First-principles data

Task: estimate the r²SCAN+U result for ZnVO(SeO3)2 in P21/c.
Answer: average Bader charge of Zn 1.42 e, average Bader charge of V 2.18 e, average Bader charge of Se 2.11 e and average Bader charge of O -1.12 e

Task: estimate the r2SCAN result for La2CuIn3 in Pmm2.
Answer: average Bader charge of La 1.38 e, average Bader charge of Cu -0.61 e and average Bader charge of In -0.72 e

Task: estimate the r2SCAN result for La2NiSn3 in Pmm2.
Answer: average Bader charge of La 1.47 e, average Bader charge of Ni -0.70 e and average Bader charge of Sn -0.75 e

Task: estimate the r2SCAN result for BaCaPd in P21/m.
Answer: average Bader charge of Ba 0.93 e, average Bader charge of Ca 1.19 e and average Bader charge of Pd -2.12 e

Q: What does r²SCAN+U give for CaMnFeF6 in P42nm?
A: The average Bader charge of Ca is 1.69 e, the average Bader charge of Mn is 1.66 e, the average Bader charge of Fe is 1.61 e and the average Bader charge of F is -0.83 e.

Task: estimate the r2SCAN result for La2MnPt9 in P4/mmm.
Answer: average Bader charge of La 1.57 e, average Bader charge of Mn 1.13 e and average Bader charge of Pt -0.48 e

Task: estimate the r2SCAN result for CoGaGe2 in Cmcm.
Answer: average Bader charge of Co -0.34 e, average Bader charge of Ga 0.41 e and average Bader charge of Ge -0.03 e

Q: What does r2SCAN give for Pt12In3Ge in P4/mmm?
A: The average Bader charge of Pt is -0.35 e, the average Bader charge of In is 1.14 e and the average Bader charge of Ge is 0.82 e.

Q: What does r2SCAN give for Zr6FeGa2 in P-62m?
A: The average Bader charge of Zr is 0.89 e, the average Bader charge of Fe is -2.02 e and the average Bader charge of Ga is -1.68 e.

Q: What does r²SCAN+rVV10 give for SiC2N6H12F6 in C2/m?
A: The average Bader charge of Si is 3.41 e, the average Bader charge of C is 1.86 e, the average Bader charge of N is -1.33 e, the average Bader charge of H is 0.50 e and the average Bader charge of F is -0.87 e.

Q: What does r2SCAN give for La2SF4 in R-3m?
A: The average Bader charge of La is 2.28 e, the average Bader charge of S is -1.33 e and the average Bader charge of F is -0.80 e.

Q: What does r2SCAN give for CaPd6Pt6 in Immm?
A: The average Bader charge of Ca is 1.50 e, the average Bader charge of Pd is 0.02 e and the average Bader charge of Pt is -0.27 e.

Task: estimate the r2SCAN result for WRu2Be in Fm-3m.
Answer: average Bader charge of W 0.85 e, average Bader charge of Ru -1.16 e and average Bader charge of Be 1.47 e

Q: What does r2SCAN give for SrCaZnGa in Amm2?
A: The average Bader charge of Sr is 1.27 e, the average Bader charge of Ca is 1.30 e, the average Bader charge of Zn is -1.16 e and the average Bader charge of Ga is -1.42 e.

Q: What does r2SCAN give for Ba2RhPtGa6 in R-3m?
A: The average Bader charge of Ba is 1.23 e, the average Bader charge of Rh is -1.04 e, the average Bader charge of Pt is -1.38 e and the average Bader charge of Ga is -0.01 e.

Task: estimate the r2SCAN result for Hf2RhCu3 in P4mm.
Answer: average Bader charge of Hf 1.57 e, average Bader charge of Rh -1.18 e and average Bader charge of Cu -0.66 e